| formula | space group | method | remark | result |
|---|---|---|---|---|
| Eu2Al2GeS7 | P-421m | PBE+U | - | unit-cell volume (24 atoms) 601.0 Å³ |
| indium monoantimonide | Cmcm | TM | doubtful: it relaxed to a cell whose proportions differ from the given one's by over 8% | unit-cell volume 630.4 Å³; number of atoms in the cell 24 |
| AuCu2Hg | I-4m2 | WC | - | unit-cell volume 120.8 Å³; number of formula units Z 2; volume per atom 15.10 Å³ |
| TiMoS4 | Cm | PBE+D3(BJ) | - | unit-cell volume (12 atoms) 207.7 Å³ |